- CuAu-I-type MnPd: r2SCAN scattering efficiency of the strongest Raman-active phonon 0 ×10⁻⁹ per cm per sr, spectrally integrated Raman efficiency (all bands) 0 ×10⁻⁹ per cm per sr